[Boltzmann equation in the hybrid HSE06, with Hf's mass set to 72.6] HfSnO4 (Cmmm, orthorhombic), temperature: 300, mass of: Hf, mass: 72.6: orientationally averaged κph at T = 300 K from the BTE with HSE06 force constants and an artificial mass for one element = 34.85 W/(m·K), maximum directional κ_lat at T = 300 K from the phonon BTE with HSE06 force constants and an artificial mass for one element = 47.73 W/(m·K), HSE06 Boltzmann-transport lattice thermal conductivity κl along the poorest-conducting direction at 300 K after mass substitution on one element = 27.36 W/(m·K), lattice thermal conductivity anisotropy ratio κ_max/κ_min at 300 K (BTE, HSE06, one element's mass changed) = 1.74, isotopically pure κ_lat at 300 K (orientational average, phonon BTE, HSE06, mass substitution on one element) = 35.69 W/(m·K), phonon ⟨Γ/ω⟩ at 300 K (HSE06, BTE, modified mass for one element) = 1.08 %